First-principles data

We ran HSE06 on Li6TiI8 [R-3m] and found that its theoretical bandgap energy is 2.75 eV.